First-principles data

At the hybrid DFT (HSE06) level, Th3P4-type Hf3N4 (ε_[110] = +3%, uniaxial) shows a D_calc of 12.90 g/cm³, a mean nearest-neighbour distance of 2.174 angstrom, a min. Hf–1NN distance of 2.167 angstrom, a distance from hafnium to the furthest atom in its first coordination sphere of 2.619 angstrom and a mean transverse normal strain of -0.724 %. As measured, unstrained Hf3N4 (cubic (c-Hf3N4), I-43d) has a density of 13.06 g/cm³. According to DFT (r2SCAN), amorphous W7N3 (remark: a learned potential made the glass) has a material density of 16.2 g/cm³. According to r2SCAN+rVV10, BaTaNiSe3 in #63 has a D_calc of 7.74 g/cm³, a decomposition energy (negative if stable) of 167 meV/atom, a cohesive energy of the solid of 5.05 eV per atom and a total density of states (TDOS) at EF of 0.18 per eV per atom. According to DFT (r2SCAN), NbGe3 in P2 has a D_calc of 7.17 g/cm³, a decomposition energy (negative if stable) of 114 meV/atom, a cohesive energy of the solid of 4.65 eV per atom and a total density of states (TDOS) at EF of 0.35 per eV per atom. According to r2SCAN+rVV10, amorphous In71Ga23Sn6 oxide (remark: a learned potential made the glass) has a material density of 6.583 g/cm³, a Young modulus of 111.277 GPa, an average cation coordination number of 5.408, a mean bond distance of 2.102 angstrom and a per-atom formation energy of -1.832 eV per atom. According to r2SCAN+rVV10, amorphous zirconium barium oxide (Zr0.92Ba0.08O1.92) (remark: a learned potential made the glass) has a material density of 5.429 g/cm³, a Young modulus of 119.804 GPa, an average cation coordination number of 6.615, a mean bond distance of 2.202 angstrom and a per-atom formation energy of -3.641 eV per atom. At the DFT (r2SCAN) level, CsCl-type MgPd (spin-paired calculation) shows a D_calc of 6.91 g/cm³, a cohesive energy of the solid of 3.62 eV per atom and a total density of states (TDOS) at EF of 0.399 per eV per atom. At the HSE06+D3 level, HfTiSnS6 in #148 (R-3 ordered phase, 100% dissimilar pairs) shows a D_calc of 4.498 g/cm³, a mean nearest-neighbour distance of 2.460 angstrom, a unit-cell edge length a of 6.172 angstrom and a cell parameter along the c axis of 36.08 angstrom. At the r2SCAN+rVV10 level, amorphous Sb29Ge28Si6S37 (remark: a learned potential made the glass) shows a material density of 4.264 g/cm³, a Young modulus of 30.957 GPa, a mean coordination number ⟨r⟩ of 2.987, a mean bond distance of 2.493 angstrom and a per-atom formation energy of -0.142 eV per atom. According to DFT (r2SCAN), Zr4FeRh in #97 has a D_calc of 7.42 g/cm³, a decomposition energy (negative if stable) of 62 meV/atom, a cohesive energy of the solid of 5.76 eV per atom and a total density of states (TDOS) at EF of 0.98 per eV per atom. According to DFT (r2SCAN), Sc4CoBi in #15 has a D_calc of 5.49 g/cm³. At the r2SCAN+rVV10 level, Ba6CoIn2Ta3O18 in #166 shows a D_calc of 7.57 g/cm³, a decomposition energy (negative if stable) of 24 meV/atom and a cohesive energy of the solid of 6.31 eV per atom. At the rev-vdW-DF2 level, Hf2Se in P-3m1 shows a D_calc of 11.61 g/cm³, a decomposition energy (negative if stable) of 69 meV/atom and a total density of states (TDOS) at EF of 0.32 per eV per atom. According to DFT (r2SCAN), amorphous Zr65Fe35 (remark: a learned potential made the glass) has a material density of 6.883 g/cm³, a mean coordination number ⟨r⟩ of 12.39, a mean bond distance of 3.006 angstrom and a per-atom formation energy of 0.096 eV per atom. According to DFT (r2SCAN), AlGeSe in R-3m has a D_calc of 3.96 g/cm³, a decomposition energy (negative if stable) of 9 meV/atom and a cohesive energy of the solid of 3.92 eV per atom. At the r2SCAN+rVV10 level, AuSnTe3 in #2 shows a D_calc of 7.17 g/cm³. According to DFT (r2SCAN), VN in P63/mmc has a D_calc of 6.38 g/cm³, a decomposition energy (negative if stable) of 101 meV/atom, a cohesive energy of the solid of 5.98 eV per atom and a total density of states (TDOS) at EF of 0.31 per eV per atom. Experiment gives VN (Fm-3m) a cohesive energy of 293 kcal/mol. Experiment gives VN (rock-salt (B1), Fm-3m) a density of 6.13 g/cm³ (theoretical density from lattice constant). According to DFT (r2SCAN), Ag2CdO4 in I41/amd has a D_calc of 6.47 g/cm³. At the DFT (r2SCAN) level, Cu2MgGeSeS3 in #8 shows a D_calc of 4.14 g/cm³, a decomposition energy (negative if stable) of 22 meV/atom and a cohesive energy of the solid of 3.78 eV per atom. According to r2SCAN+rVV10, amorphous IGO (In:Ga = 74:26) (remark: a learned potential made the glass) has a material density of 6.468 g/cm³, a Young modulus of 109.485 GPa, an average cation coordination number of 5.354, a mean bond distance of 2.103 angstrom and a per-atom formation energy of -1.829 eV per atom. According to r2SCAN+U, Ca4MnFe3O10 in #14 has a D_calc of 4.05 g/cm³ and a decomposition energy (negative if stable) of 7 meV/atom. At the DFT (r2SCAN) level, Cs5SbO5 in Pna21 (no spin) shows a D_calc of 4.80 g/cm³ and a cohesive energy of the solid of 3.36 eV per atom. According to r2SCAN+rVV10, Ti4Te5 in #12 has a D_calc of 6.22 g/cm³, a decomposition energy (negative if stable) of 19 meV/atom, a cohesive energy of the solid of 4.42 eV per atom and a total density of states (TDOS) at EF of 0.54 per eV per atom. At the r2SCAN+rVV10 level, amorphous hafnium aluminum silicon oxide (Hf0.55Al0.27Si0.18O1.865) (remark: a learned potential made the glass) shows a material density of 6.716 g/cm³, a Young modulus of 136.586 GPa, an average cation coordination number of 5.455, a mean bond distance of 1.972 angstrom and a per-atom formation energy of -3.441 eV per atom. At the r2SCAN+rVV10 level, CaSn4Se6 in #1 shows a D_calc of 5.24 g/cm³. At the r2SCAN+rVV10 level, amorphous Ge-S-Te (38 at.% S and 24 at.% Te, balance Ge) (remark: a learned potential made the glass) shows a material density of 4.083 g/cm³, a Young modulus of 24.143 GPa, a mean coordination number ⟨r⟩ of 2.740, a mean bond distance of 2.414 angstrom and a per-atom formation energy of -0.135 eV per atom. According to DFT (r2SCAN), Zn4BeS5 in #119 has a D_calc of 3.87 g/cm³, a decomposition energy (negative if stable) of 22 meV/atom and a cohesive energy of the solid of 3.45 eV per atom. At the r2SCAN+U level, PbVF5 in I4/m shows a D_calc of 5.87 g/cm³. At the DFT (r2SCAN) level, BaIn2 in #74 shows a D_calc of 6.23 g/cm³, a decomposition energy (negative if stable) of -74 meV/atom, a cohesive energy of the solid of 2.93 eV per atom and a total density of states (TDOS) at EF of 0.19 per eV per atom. At the hybrid DFT (HSE06) level, CdZnSi2Sb2P2 in #5 shows a D_calc of 4.619 g/cm³, a mean nearest-neighbour distance of 2.418 angstrom, a unit-cell edge length a of 8.262 angstrom, a b-axis length of 11.29 angstrom, a cell parameter along the c axis of 5.780 angstrom and a conventional unit cell angle β of 134.0 °. According to DFT (r2SCAN), Zr3Ge2 in #127 has a D_calc of 7.14 g/cm³, a decomposition energy (negative if stable) of -4 meV/atom, a cohesive energy of the solid of 5.85 eV per atom and a total density of states (TDOS) at EF of 0.76 per eV per atom. At the r2SCAN+rVV10 level, MgAs2O6 in #162 shows a D_calc of 5.06 g/cm³, a decomposition energy (negative if stable) of -70 meV/atom and a cohesive energy of the solid of 4.62 eV per atom.